DFT results

cubic CsCdBr₃
functional: r²SCAN
volume of the unit cell (5 atoms): 170.5 Å³
volume per atom: 34.10 Å³

Bi1 Mn2 Rh3 (P-3m1)
functional: r²SCAN
volume of the unit cell (Z = 2): 188.2 Å³
volume per atom: 15.68 Å³

Ge2 La1 Ni1 Ru1 (I-4m2)
functional: MACE-MPA-0 (machine-learned potential)
volume of the unit cell: 183.3 Å³
number of formula units Z: 2

In11 S16 (R-3m)
functional: r²SCAN
volume of the unit cell (hexagonal axes, Z = 3): 1936 Å³

In2 N5 Sc3 (C2/m)
functional: PBE
volume of the unit cell: 241.7 Å³
number of atoms in the cell: 20
volume per atom: 12.08 Å³

Bi1 Ir1 Se5 Y1 (Pmc2₁)
functional: r2SCAN+rVV10
volume of the unit cell: 362.2 Å³
number of formula units Z: 2

Ba1 Cr2 Fe2 O7 (R32)
functional: PBE+U
volume of the unit cell (hexagonal axes): 715.0 Å³
number of atoms in the cell: 36
volume per atom: 19.86 Å³

Ga2Al3Sb2As3 (Cm)
functional: PBEsol
volume of the unit cell: 502.5 Å³
number of atoms in the cell: 20

Ba1 Ca1 O4 Sr2 (Cmmm)
functional: MS2
volume of the unit cell (16 atoms): 276.6 Å³

Ge1 Si3 (Cmme)
functional: GFN1-xTB (tight binding)
volume of the unit cell (16 atoms): 377.8 Å³

Al4 Ge2 Sc3 (P-62m)
functional: SevenNet-l3i5 (machine-learned potential)
volume of the unit cell (9 atoms): 163.2 Å³

CeNi2SiGe (I4mm)
functional: PET-OMat-S (machine-learned potential)
volume of the unit cell (10 atoms): 160.7 Å³

Bi1 Nb1 O4 (C2/c)
functional: HSE06
volume of the unit cell: 313.9 Å³
number of formula units Z: 4

Ca2 Mg1 Ni2 (Immm)
functional: WC
volume of the unit cell (Z = 2): 202.2 Å³

Mo3 S4 Se2 (Cm)
functional: PET-MAD-S 1.6+D3(BJ) (machine-learned potential)
volume of the unit cell: 337.7 Å³
number of atoms in the cell: 18

As2 Cs1 Cu1 Mn2 (P4/nmm)
functional: r2SCAN+rVV10
volume of the unit cell: 264.2 Å³
number of atoms in the cell: 12
volume per atom: 22.02 Å³